Q: What does DFT (PBEsol) give for GaAlN2 (space group Cm)?
A: The hole mass (harmonic mean over directions) is 0.617 m_e.

Q: What does TASK give for monoclinic HfZrSi₄C₆ (space group No. 8)?
A: The hole mass (harmonic mean over directions) is 0.859 m_e.

Q: What does DFT (LDA) give for trigonal Mg₂PbZnS₄ (space group No. 156) (remark: doubtful)?
A: The hole mass (harmonic mean over directions) is 1.553 m_e.

Q: What does DFT (r2SCAN) give for monoclinic Mg₂Cu₄SiGeS₆Se₂ (space group No. 8)?
A: The hole mass (harmonic mean over directions) is 0.578 m_e.

Q: What does DFT (r2SCAN) give for Be2HgZn2Se5 (space group R3m) (+0.75% uniaxial strain along [11-20])?
A: The hole mass (harmonic mean over directions) is 0.487 m_e, the energy relative to the unstrained cell is 0.260 meV/atom and the uniaxial stress, positive in tension is 0.559 GPa.

Task: estimate the DFT (LDA) result for triclinic Hg₃GeO₄ (space group No. 1) (+0.75% (100) biaxial strain).
Answer: hole mass (harmonic mean over directions) 1.183 m_e

Task: estimate the PBEsol+D3(BJ) result for tetragonal BiOBr (-3% (001) biaxial strain).
Answer: hole mass (harmonic mean over directions) 1.162 m_e

Task: estimate the GLLB-SC result for Se2S (space group P21) (-2.4% biaxial strain in the (001) plane).
Answer: hole mass (harmonic mean over directions) 1.246 m_e

Task: estimate the r2SCAN+D3(BJ)-ATM result for trigonal Ca₄B₂O₆BrCl (space group No. 156).
Answer: hole mass (harmonic mean over directions) 1.351 m_e

Task: estimate the DFT (PBEsol) result for orthorhombic BaSrSnO₄ (space group No. 63) (remark: doubtful).
Answer: hole mass (harmonic mean over directions) 1.383 m_e

Task: estimate the r2SCAN+rVV10 result for monoclinic Tl₂SnF₂Cl₄ (space group No. 12) (+1% (001) biaxial strain).
Answer: hole mass (harmonic mean over directions) 0.751 m_e, energy relative to the unstrained cell 0.116 meV/atom and mean in-plane stress, positive in tension 0.194 GPa

Q: What does MS2 give for double perovskite Ca₃WO₆ (under uniaxial strain of +2.4% in the [100] direction) (remark: doubtful)?
A: The hole mass (harmonic mean over directions) is 4.082 m_e.